Compound & Space group & Method & Result \\
\hline
trigonal KLiSO$_{4}$ & #159 & HSE06 & calculated direct band gap 7.27 eV; calculated fundamental gap including spin–orbit effects 7.26 eV \\
tetragonal Bi$_{2}$O$_{2}$BrCl & #99 & r2SCAN with spin–orbit coupling & SOC-corrected r2SCAN band gap 2.38 eV \\